At the r²SCAN level, HoAsS (Pnma) shows a heat capacity at constant volume (50 K) of 20.7 J/(mol K), a heat capacity at constant volume (100 K) of 46.5 J/(mol K), a heat capacity at constant volume (200 K) of 65.1 J/(mol K), a heat capacity at constant volume (298 K) of 70.2 J/(mol K), a heat capacity at constant volume (600 K) of 73.5 J/(mol K) and a heat capacity at constant volume (1000 K) of 74.4 J/(mol K).

At the r²SCAN level, orthorhombic AgRhMg4La2 (Amm2, orthorhombic) shows a distance to the convex hull of 0.0 meV/atom, a cohesive energy of 3.24 eV atom⁻¹, a N(E_F) of 0.52 per eV per atom, a bare Sommerfeld coefficient of 9.76 mJ/(mol K²) and a volumetric mass density of 5.01 g/cm^3.

At the r²SCAN level, trigonal Hf8C3P2N3 (P-3m1, trigonal) shows a distance to the convex hull of 105 meV/atom, a cohesive energy of 7.36 eV atom⁻¹, a N(E_F) of 0.18 per eV per atom, a bare Sommerfeld coefficient of 6.9 mJ/(mol K²), a volumetric mass density of 12.14 g/cm^3 and a formation energy with SOC of -1.428 eV atom⁻¹.

At the PBEsol+DMFT level, monoclinic Nb2TaHfO8 (C2/m, monoclinic) shows a Sommerfeld constant of 23.62 mJ/(mol K²).

At the PBEsol+DMFT level, the (110) surface of Co3Al (Fm-3m) (4.0 Å film) shows a Sommerfeld constant of 112.52 mJ/(mol K²).

According to r²SCAN+rVV10, Ni2SnTe3 (P-3m1) has a distance to the convex hull of 45 meV/atom, a cohesive energy of 3.69 eV atom⁻¹, a N(E_F) of 0.60 per eV per atom, a bare Sommerfeld coefficient of 8.52 mJ/(mol K²), a volumetric mass density of 7.67 g/cm^3 and a formation energy with SOC of -0.220 eV atom⁻¹.

According to r²SCAN, YMg2Sn2 (P4/mmm) has a distance to the convex hull of 146 meV/atom, a cohesive energy of 3.17 eV atom⁻¹, a N(E_F) of 0.35 per eV per atom, a bare Sommerfeld coefficient of 4.15 mJ/(mol K²), a volumetric mass density of 4.93 g/cm^3 and a formation energy with SOC of -0.358 eV atom⁻¹.

According to r²SCAN+rVV10, KCaBr3 (Pnma) has a heat capacity at constant volume (50 K) of 65.5 J/(mol K), a heat capacity at constant volume (100 K) of 100.0 J/(mol K), a heat capacity at constant volume (200 K) of 117.0 J/(mol K), a heat capacity at constant volume (298 K) of 121.0 J/(mol K), a heat capacity at constant volume (600 K) of 124.0 J/(mol K) and a heat capacity at constant volume (1000 K) of 124.5 J/(mol K).

According to PBEsol+DMFT, tetragonal WNbGe2Si2 (P4mm, tetragonal) has a Sommerfeld constant of 3.516 mJ/(mol K²).

At the PBEsol+DMFT level, tetragonal NbCa2O4 (I4/mmm, tetragonal) shows a Sommerfeld constant of 10.724 mJ/(mol K²).

According to r²SCAN, CaRu4P3 (P4/mmm) has a distance to the convex hull of 67 meV/atom, a cohesive energy of 5.44 eV atom⁻¹, a N(E_F) of 0.66 per eV per atom, a bare Sommerfeld coefficient of 12.40 mJ/(mol K²) and a volumetric mass density of 7.25 g/cm^3.

According to r²SCAN, tetragonal Mn4ScSi2 (P4_2/mnm, tetragonal) has a distance to the convex hull of 34 meV/atom, a cohesive energy of 4.17 eV atom⁻¹, a N(E_F) of 0.60 per eV per atom, a bare Sommerfeld coefficient of 9.80 mJ/(mol K²) and a volumetric mass density of 5.22 g/cm^3.

According to PBEsol+DMFT, hexagonal Ti2Te (P6_3/mmc, hexagonal) has a Sommerfeld constant of 5.742 mJ/(mol K²).

At the PET-MAD, harmonic, on a structure that the potential relaxed and DFT didn't level, YGaO2 (R-3m) shows an upper-to-lower edge frequency ratio of the lowest phonon band gap (machine-learning potential, 1 if no gap) of 1.26, a zero-point energy from a machine-learned potential of 54.5 meV/atom and a vibrational contribution to the entropy at T = 298 K (ML potential) of 96.4 J/(mol K).

According to r²SCAN, trigonal CoCrAs2 (P-3m1, trigonal) has a distance to the convex hull of 14 meV/atom, a cohesive energy of 3.78 eV atom⁻¹, a N(E_F) of 0.39 per eV per atom, a bare Sommerfeld coefficient of 3.68 mJ/(mol K²) and a volumetric mass density of 7.18 g/cm^3.

At the r²SCAN level, BaIr2O6 (P-31m) shows a vib. entropy (50 K) of 27.0 J/(mol K), a vib. entropy (100 K) of 66.6 J/(mol K), a vib. entropy (200 K) of 141.3 J/(mol K), a vib. entropy (298 K) of 203.4 J/(mol K), a vib. entropy (600 K) of 338.4 J/(mol K) and a vib. entropy (1000 K) of 447.3 J/(mol K).